DFT results

CuSrO4(001) (P-1, #2), 12.2 Å thick film by PBEsol+DMFT → linear specific heat coefficient γ 6.006 mJ/(mol K²)
Cr3Ta2C2N3 (P3m1, #156) by PBEsol+DMFT → linear specific heat coefficient γ 8.08 mJ/(mol K²)
Ti4CO (P2/m) by PBEsol+DMFT → linear specific heat coefficient γ 17.880 mJ/(mol K²)
Mo2NbC2 (R-3m, #166) by PBEsol+DMFT → linear specific heat coefficient γ 6.660 mJ/(mol K²)
Co8Sn (I4/mmm) by PBEsol+DMFT → linear specific heat coefficient γ 159.93 mJ/(mol K²)
Sn2InFe3 (Cmmm, #65) by PBEsol+DMFT (remark: not the ground state) → linear specific heat coefficient γ 215.52 mJ/(mol K²)
IrCoLa2Ge2 (P-4m2, #115) by PBEsol+DMFT → linear specific heat coefficient γ 22.272 mJ/(mol K²)
anti-CdI2-type Ti2O, applied [11-20]–[1-100] shear of +3% by PBEsol+DMFT → linear specific heat coefficient γ 3.102 mJ/(mol K²)
ZnRu2W(110) (Fm-3m, #225), 4.3 Å thick film by PBEsol+DMFT → linear specific heat coefficient γ 8.364 mJ/(mol K²)
Ni4Ir(110) (I4/m, #87), 11.9 Å thick film by PBEsol+DMFT → linear specific heat coefficient γ 36.095 mJ/(mol K²)
InPdZr (Cmcm, #63) by PBEsol+DMFT → linear specific heat coefficient γ 4.440 mJ/(mol K²)
Pd5Mo (P-62m, #189) by PBEsol+DMFT → linear specific heat coefficient γ 14.124 mJ/(mol K²)
RhTi7 (Immm, #71) by PBEsol+DMFT → linear specific heat coefficient γ 34.368 mJ/(mol K²)
Na2NiO2 (P-3m1) by PBEsol+DMFT → linear specific heat coefficient γ 17.280 mJ/(mol K²)
Pd2PtSn (P4/mmm), -1.5% biaxial strain in the (001) plane by PBEsol+DMFT → linear specific heat coefficient γ 1.876 mJ/(mol K²)
FePtPdTe6 (P312, #149) by PBEsol+DMFT → linear specific heat coefficient γ 17.181 mJ/(mol K²)
Cu5Co4 (I4/mmm, #139), at the lattice parameters of Pd4Cu5 by PBEsol+DMFT → linear specific heat coefficient γ 189.54 mJ/(mol K²)
Ru2Pt2NiAl5 (P4/mmm) by PBEsol+DMFT → linear specific heat coefficient γ 8.44 mJ/(mol K²)
ZnTi2N MAX phase, +1.2% [1-100] uniaxial strain by PBEsol+DMFT → linear specific heat coefficient γ 4.908 mJ/(mol K²)
Fe5Ta4Sc (P4/mmm, #123) by PBEsol+DMFT → linear specific heat coefficient γ 58.42 mJ/(mol K²)
Fe2NbZrAsP (Pmn2_1, #31) by PBEsol+DMFT → linear specific heat coefficient γ 11.712 mJ/(mol K²)
Ta2NiCo6Si2 (P3m1, #156) by PBEsol+DMFT → linear specific heat coefficient γ 24.83 mJ/(mol K²)
D019 Co3Mo, -2% [1-100] uniaxial strain by PBEsol+DMFT → linear specific heat coefficient γ 17.840 mJ/(mol K²)
CuCoLa2Mg (P4/mmm, #123) by PBEsol+DMFT → linear specific heat coefficient γ 7.580 mJ/(mol K²)
NbSn (I4/mmm) by PBEsol+DMFT → linear specific heat coefficient γ 4.348 mJ/(mol K²)
Ti6CuTe2, (10-10) film, about 12 Å thick (on the ordered crystal's own axes) by PBEsol+DMFT → linear specific heat coefficient γ 62.334 mJ/(mol K²)
PdScLiGe (P4/nmm, #129) by PBEsol+DMFT → linear specific heat coefficient γ 2.968 mJ/(mol K²)
Pd2PtCo3 (C2/m, #12) by PBEsol+DMFT → linear specific heat coefficient γ 171.12 mJ/(mol K²)
Pd2RhY3Mg3(10-10) (P-62m, #189), 12.6 Å thick film by PBEsol+DMFT → linear specific heat coefficient γ 16.722 mJ/(mol K²)
AlB2-type TiB2 (P6/mmm, #191) by PBEsol+DMFT → linear specific heat coefficient γ 1.143 mJ/(mol K²); vs lab value: Sommerfeld coefficient = 1.401 mJ/(mol K²)
RuCr3V2 (R-3m, #166) by PBEsol+DMFT → linear specific heat coefficient γ 39.762 mJ/(mol K²)
MoSe3 (Cmcm, #63) by PBEsol+DMFT → linear specific heat coefficient γ 5.780 mJ/(mol K²)